crystal & symmetry & functional & remark & result \\
\hline
monoclinic MoReS4 (molybdenum rhenium sulfide) & Pm & vdW-DF-cx & - & unit cell volume (Z = 1) 103.8 Å³ \\
Sc2Rh4TlAl & P4/mmm & hybrid DFT (HSE06) & - & unit cell volume 125.4 Å³; number of atoms in the cell 8 \\
L12 TiPd3 & - & DFT (r2SCAN) & - & unit cell volume (4 atoms) 58.98 Å³ \\
orthorhombic WSnO4 (tungsten tin oxide) & Cmmm & PET-OMAD-S (machine-learned potential) & - & volume of the conventional unit cell 142.9 Å³; number of formula units Z 2 \\
GaAl2PSb2 & Cm & PET-OMAD-S+D3(BJ) (machine-learned potential) & - & unit cell volume 298.2 Å³; number of formula units Z 2 \\
γ-TiCu & P4/nmm & DFT (r2SCAN) & - & unit cell volume 56.40 Å³; number of atoms in the cell 4; volume per atom 14.10 Å³ \\
monoclinic Sn2SiSe4 & Cm & hybrid DFT (HSE06) & - & unit cell volume (Z = 2) 441.0 Å³; volume per atom 31.50 Å³ \\
rhombohedral CsReF6 (cesium rhenium fluoride) & R-3 & DFT (PBEsol) & - & unit cell volume (hexagonal axes) 445.7 Å³; number of atoms in the cell 24; volume per atom 18.57 Å³ \\
Y3InAlN5 & R3m & DFT (r2SCAN) & - & cell volume V (hexagonal axes) 388.8 Å³; number of atoms in the cell 30; volume per atom 12.96 Å³ \\
hexagonal intermetallic VCu3 & P63/mmc & PET-OMat-S (machine-learned potential) & not the ground state & unit cell volume (Z = 2) 99.96 Å³ \\
orthorhombic titanium(III) oxybromide (TiOBr) & Pmmn & SCAN & - & cell volume V 115.6 Å³; number of atoms in the cell 6 \\
trigonal Pb2Zn2SeTe3 & P3m1 & rev-vdW-DF2 & - & unit cell volume 287.9 Å³; number of formula units Z 1 \\
monoclinic MgZn2Te3 (magnesium zinc telluride) & Cc & DFT (r2SCAN) & - & unit cell volume (Z = 4) 726.2 Å³ \\
SrAuAs & P63/mmc & PET-OMAD-S (machine-learned potential) & - & unit-cell volume (6 atoms) 144.5 Å³; volume per atom 24.09 Å³ \\
FeIn2O4(OH) & P3m1 & DFT (r2SCAN) & - & conventional cell volume 102.2 Å³; number of atoms in the cell 9 \\
Sc5Sb & Cmmm & DFT (r2SCAN) & - & unit cell volume (Z = 2) 282.2 Å³ \\
trigonal lutetium(III) fluoride (LuF3) & P-3m1 & DFT (r2SCAN) & - & volume of the unit cell 55.61 Å³; number of formula units Z 1 \\
monoclinic Hf3ZrC2N2 & Pm & DFT (PBEsol) & - & unit cell volume 95.32 Å³; number of formula units Z 1 \\
Sr4LiAg3Te4F4 & I-42m & hybrid DFT (HSE06) & - & cell volume (32 atoms) 727.6 Å³ \\
Gd2TaO5 & C2/m & DFT (r2SCAN) & - & cell volume V 449.6 Å³; number of formula units Z 4 \\
monoclinic Pb2HfO4 (lead hafnium oxide) & C2/c & DFT (PBE) & - & cell volume 566.7 Å³; number of atoms in the cell 28; volume per atom 20.24 Å³ \\
monoclinic In2NbSbO8 & Cm & DFT (PBEsol) & - & volume of the conventional unit cell 341.5 Å³; number of formula units Z 2 \\
rhombohedral carbon (C) & R-3m & DFT (LDA) & - & unit cell volume (hexagonal axes, 12 atoms) 107.6 Å³; volume per atom 8.963 Å³ \\
trigonal Li18PtTa17O36 (lithium platinum tantalum oxide) & P3m1 & DFT (r2SCAN) & - & unit cell volume (Z = 1) 689.8 Å³ \\